Simulation summary

r2SCAN meta-GGA predicts that Pb2Mg2Ba [P4/nmm] has a bulk modulus of 37 GPa. r2SCAN meta-GGA predicts that Y6SbAs2P3 [C2/m] has a states at the Fermi level of 0.093 per eV per atom. r²SCAN+rVV10 predicts that LaTl2RbCl6 [R3] has an electrons per atom (filled shells, Rb 4p) of 6.0, a band centre from the valence band top (filled shells, Rb 4p) of -8.81 eV, an electrons per atom (filled shells, Tl 6s) of 2.0, a band centre from the valence band top (filled shells, Tl 6s) of -2.74 eV, an electrons per atom (filled shells, Tl 6p) of 0.7 and an electrons per atom (filled shells, La 5d) of 1.5. r2SCAN meta-GGA gives Pt4PdMnAs [P4/mmm] a resistivity times mean free path along worst axis of 14.4 ×10⁻¹⁶ Ω m² and a spin polarisation of current of 40 %. DFT (PBEsol) gives SbP [C2/m] (at 2 GPa) a volume of 24.6 Å³ per atom. rVV10 gives AlBi3Te6 [R3m] a lowest optical phonon at the zone centre (negative if imaginary) of 17.99 cm⁻¹. DFT (PBEsol) predicts that MoTiTa2Si4 [Pmm2] has a volume of 15.1 Å³ per atom. MACE-MPA-0 (machine-learned potential) gives MgZn2In2Se6 [P1] (+1% biaxial strain in the (100) plane) an energy relative to the unstrained cell of 1.040 meV/atom and a mean in-plane stress, positive in tension of 0.598 GPa. Boltzmann equation in r²SCAN predicts that ordered CdTe0.75S0.25 [R3m] has a share of the lattice thermal conductivity that is tunnelling between modes at 300 K by the Boltzmann equation in r2SCAN of 4.00 %, a ratio of the best direction's lattice thermal conductivity to the worst's at 300 K by the Boltzmann equation in r2SCAN of 1.03, a lattice thermal conductivity in its worst direction at 300 K by the Boltzmann equation in r2SCAN of 3.29 W/(m K), a mean width of the phonons, as a share of their frequency, at 300 K by the Boltzmann equation in r2SCAN of 3.10 % and a mean lattice thermal conductivity in r2SCAN at 300 K of 3.36 W/(m K). r2SCAN meta-GGA gives PtPd8Ca2Sr [R-3m] a formation energy of -0.62 eV per atom. PET-MAD (a learned potential that was trained on r²SCAN), at its own relaxed structure and not DFT's gives ReSi [P213] a formation energy of -0.28 eV per atom. When it is measured, the formation enthalpy is -42.6 kJ/mol (298 K). r2SCAN meta-GGA predicts that AlZn3Ag [Cm] has a wavelength (dip in reflectance) of 410 nm and a reflectance (dip in reflectance) of 74 %. HSE06 hybrid DFT predicts that CuRh2Hf [P4/mmm] has a bulk modulus of 203 GPa. HSE06+SOC gives holes in PtSnTe [Pca21] a highest power factor over relaxation time (300 K) of 24 ×10¹⁰ W/(m K² s), a highest power factor over relaxation time (600 K) of 62 ×10¹⁰ W/(m K² s) and a highest power factor over relaxation time (900 K) of 88 ×10¹⁰ W/(m K² s). r2SCAN meta-GGA predicts that CuRhMgSc [F-43m] has a nearest neighbours (Mg–Rh) of 2.74 Å, a nearest neighbours (Sc–Cu) of 2.74 Å and a nearest neighbours (Sc–Rh) of 2.74 Å. r²SCAN+rVV10 gives InZn3Sb3 [R-3] an interband ε2 (3 eV) of 21 and an interband ε2 (5 eV) of 7.1. r²SCAN with HSE06 band edges predicts that a film of Ru3Cu on Al2O3 (remark: a learned potential made the glass; doubtful) has a hole barrier of 3.937 eV. GW (G₀W₀@r²SCAN) predicts that BeLi2SiO4 [Pc] has a calculated least direct gap of 10.08 eV, a quasiparticle weight at valence top of 0.82 and a quasiparticle weight at conduction bottom of 0.87. r2SCAN meta-GGA gives Ni7Mn2Y3 [R-3m] a bulk modulus of 125 GPa. r2SCAN meta-GGA gives WHfO4 [C2/m] a volume of 13.4 Å³ per atom. mTASK gives FeSc2CaSe6 [R-3] a density of states within about 0.2 eV of the Fermi level of 0.529 states/eV per atom, a spin polarisation near the Fermi level of 15.45 % and a largest spin moment on one atom of 3.940 μB. r2SCAN meta-GGA gives Fe2Bi3 [R-3c] a log moment slope with log volume of 0.72 and a hydrostatic bulk modulus of 56.2 GPa. r2SCAN meta-GGA predicts that RuRb3OF5 [I4mm] has an energy above hull of 36 meV/atom, a cohesive energy of 4.04 eV/atom and a density of 4.06 g/cm³. r²SCAN with HSE06 band edges gives an As_i center in ordered GaAs0.75P0.25 [P-43m] (in the growth limit that most favours this defect) a formation energy with Fermi level at valence band top (charge +3) of 3.32 eV, a formation energy with Fermi level at valence band top (charge +2) of 3.34 eV, a formation energy with Fermi level at valence band top (charge +1) of 3.06 eV and a formation energy with Fermi level at valence band top (charge 0) of 3.76 eV. r2SCAN meta-GGA gives Ga3Pd2Li3 [R3m] an interband ε2 (3 eV) of 7.9 and an interband ε2 (5 eV) of 4.5. r2SCAN meta-GGA predicts that PaBa2K3O6 [C2/m] has a mean Bader basin volume (K) of 20.8 Å³, a mean Bader basin volume (Ba) of 25.1 Å³, a mean Bader basin volume (Pa) of 16.1 Å³ and a mean Bader basin volume (O) of 17.6 Å³. r²SCAN+rVV10 predicts that Mn2GeBr6 [P-31m] has a bulk modulus of 21 GPa. r2SCAN meta-GGA predicts that In4Sb3Se [I-42m] has an electron phonon coupling lambda of 0.45, a three lowest branches share of lambda of 41 %, a superconducting temperature of 0.24 K, a superconducting temperature anisotropic of 0.26 K, a superconducting temperature by McMillan's formula of 0.30 K and a superconducting temperature by Allen and Dynes formula of 0.30 K. DFT (PBEsol) predicts that Li2Au4YLa5 [I4mm] has a density of states within about 0.4 eV of the Fermi level of 1.017 states/eV per atom, a shear modulus (Hill average) of 16.70 GPa, a Young's modulus (Hill average) of 44.73 GPa, an elastic constant C11 of 81.52 GPa, an elastic constant C12 of 29.19 GPa and an elastic constant C13 of 37.34 GPa. optB88-vdW gives MoBaF6 [R-3] a density of states within about 0.2 eV of the Fermi level of 0.985 states/eV per atom, a spin polarisation near the Fermi level of 100 % and a largest spin moment on one atom of 1.707 μB. r²SCAN+rVV10 predicts that C8H8CuN6O4 [P21/c] has a layer net moment of 1 μB per formula unit, a layer thickness between outermost nuclei of 11.43 Å, a layer spacing in the crystal of 11.14 Å and a shortest contact between layers of 2.51 Å. r2SCAN meta-GGA gives InCo4S8 [F-43m] a colour CIELAB (L*) of 68, a colour CIELAB (a*) of -2, a colour CIELAB (b*) of 2 and a colour CIELAB (C*) of 3.